According to PBE, Fe2Co3Ni3 (space group P-4m2, #115) (remark: another spin order may be lower) has a total magnetization per formula unit of 12.22 μ_B.
According to PBE+U, Sr4CrMo2O12 (space group P1) (remark: another spin order may be lower) has a total magnetization per formula unit of 1.99 μ_B.
At the LDA level, L10-ordered MnGa (remark: other calculations of this phase find no net moment) shows a total magnetization per formula unit of 2.58 μ_B.
At the r2SCAN level, Co3Cu (space group P-6m2, #187) (remark: another spin order may be lower) shows a total magnetization per formula unit of 5.27 μ_B.
According to LDA, CoCu (space group P-6m2, #187) has a total magnetization per formula unit of 1.54 μ_B.
According to r2SCAN, La4Mo2O11 (space group P4_2/n, #86) has a total magnetization per formula unit of 0.00 μ_B.
At the r2SCAN level, Al4HfO8 (space group C2/m, #12) shows a total magnetization per formula unit of 0.00 μ_B.
According to r2SCAN, SmAgS2 (space group Pnma, #62) (remark: 4f moments left out) has a total magnetization per formula unit of 0.00 μ_B.
At the r2SCAN level, GdRhGa (space group P-62m, #189) (remark: another spin order may be lower) shows a total magnetization per formula unit of 7.21 μ_B.
According to r2SCAN, Ba3Pt2Zn2As4 (space group P-3m1, #164) has a total magnetization per formula unit of 0.00 μ_B.
At the r²SCAN+rVV10 level, B3 magnesium selenide shows a total magnetization per formula unit of 0.00 μ_B.
At the r2SCAN level, Ta12Ni11B10 (space group P-6m2) shows a total magnetization per formula unit of 0.00 μ_B.